[r2SCAN] monoclinic Ni3Rh3Ir2 [C2/m]: energy above hull = 51 meV/atom, cohesive energy = 5.53 eV/atom, states at Fermi level = 1.21 per eV per atom, unenhanced Sommerfeld coefficient = 22.88 mJ/(mol K²), density = 14.06 g/cm³, formation energy with spin-orbit coupling = 0.024 eV/atom